DFT results

MnBi2Te4 (space group R-3m) was studied in rev-vdW-DF2, where its unit-cell volume (hexagonal axes, Z = 3) equals 662.5 Å³.

Within MACE-MPA-0 (machine-learned potential), NiCoSi2 (space group P4/mmm) is found to have a conventional cell volume (Z = 1) of 43.08 Å³.

Within BEEF-vdW, AgCuGa4 (space group P4/mmm) is found to have a unit cell volume of 115.5 Å³ and a number of atoms in the cell of 6.

Within PET-OMat-S (machine-learned potential), La3ScAl2O9 (space group P4/mmm) is found to have a volume of the unit cell (15 atoms) of 178.7 Å³.

Within DFT (r2SCAN), Li3OsO4 (space group Cmmm) is found to have a cell volume V (16 atoms) of 138.4 Å³.

In4GaSb5 (space group I-4) was studied in DFT-PBEsol, where its unit cell volume equals 667.2 Å³ and its number of formula units Z equals 2.

Ti2Ag (space group I4/mmm) was studied in hybrid DFT (HSE06), where its unit cell volume (Z = 2) equals 102.7 Å³.

Sc4Ir2Cu (space group R-3m) was studied in DFT (r2SCAN), where its unit cell volume (hexagonal axes, 21 atoms) equals 391.4 Å³ and its volume per atom equals 18.64 Å³.

SrTiO3 (space group Amm2) was studied in AM05, where its cell volume V (Z = 2) equals 119.0 Å³.

TaTiAl6 (space group P-6m2) was studied in EAM (force field), where its unit-cell volume equals 135.4 Å³ and its number of atoms in the cell equals 8.

BaPO3 (space group C2/m) was studied in MACE-MPA-0 (machine-learned potential), where its unit cell volume equals 281.4 Å³ and its number of formula units Z equals 4.

Fe3PtPd2Ni2 (space group Amm2) was studied in DFT-PBEsol, where its unit cell volume (Z = 2) equals 201.9 Å³ and its volume per atom equals 12.62 Å³.

Sc2SbS (space group R3m) was studied in PET-OMAD-S (machine-learned potential), where its volume of the conventional unit cell (hexagonal axes, 12 atoms) equals 244.4 Å³.

Within vdW-DF-cx, TiTaCu (space group P4/nmm) is found to have a volume of the conventional unit cell (6 atoms) of 91.68 Å³.

MoAl3 (space group Immm) was studied in DFT (r2SCAN), where its unit cell volume (8 atoms) equals 119.8 Å³.

Within DFT (r2SCAN), Na3As (space group P63/mmc) is found to have a unit cell volume of 197.5 Å³ and a number of atoms in the cell of 8.

wurtzite InN was studied in DFT-PBEsol, where its cell volume equals 61.99 Å³, its number of formula units Z equals 2 and its volume per atom equals 15.50 Å³.

Within DFT (r2SCAN), MgTiAg4 (space group Cmmm) is found to have a unit cell volume of 205.3 Å³, a number of atoms in the cell of 12 and a volume per atom of 17.11 Å³.

Within DFT (r2SCAN), NaGa(SO4)2 (space group C2/m) is found to have a volume of the conventional unit cell of 286.1 Å³ and a number of formula units Z of 2.

LaCO (space group C2/m) was studied in hybrid DFT (HSE06), where its unit cell volume (12 atoms) equals 206.2 Å³.

β-AgI (space group P63mc) was studied in GFN1-xTB (tight binding), where its cell volume V (Z = 2) equals 143.9 Å³.

Within hybrid DFT (HSE06), Hf2ZrTi6CN2 (space group Cm) is found to have a unit cell volume of 362.1 Å³, a number of atoms in the cell of 24 and a volume per atom of 15.09 Å³.

MgCN2 (space group P63/mmc) was studied in DFT (r2SCAN), where its unit-cell volume equals 86.39 Å³, its number of formula units Z equals 2 and its volume per atom equals 10.80 Å³.

Within DFT (LDA), ZnGa (space group R-3m) is found to have a unit cell volume (hexagonal axes) of 92.76 Å³, a number of formula units Z of 3 and a volume per atom of 15.46 Å³.

Within DFT (r2SCAN), Bi2FeO6 (space group P21/m) is found to have a unit cell volume (Z = 2) of 251.1 Å³ and a volume per atom of 13.95 Å³.

Within DFT (r2SCAN), BaY2PdO5 (space group P4/mbm) is found to have a cell volume of 249.5 Å³ and a number of formula units Z of 2.

MgAl2S4 (space group P-42m) was studied in HSE12, where its cell volume (7 atoms) equals 151.8 Å³ and its volume per atom equals 21.69 Å³.

HgTe (space group Pmmn) was studied in DFT-PBEsol, where its unit cell volume equals 448.3 Å³ and its number of formula units Z equals 6.

α-CsSnBr3 was studied in DFT-PBEsol, where its unit cell volume equals 190.4 Å³ and its number of formula units Z equals 1.

Within DFT (r2SCAN), MgCdZn2Te2Se2 (space group C2) is found to have a unit cell volume of 449.4 Å³ and a number of formula units Z of 2.

Co6PdNi (space group Pmm2) was studied in MACE-MPA-0 (machine-learned potential), where its volume of the conventional unit cell equals 92.34 Å³ and its number of formula units Z equals 1.

Within DFT (r2SCAN), Pb3CdSSe3 (space group Cm) is found to have a conventional cell volume (16 atoms) of 433.7 Å³ and a volume per atom of 27.11 Å³.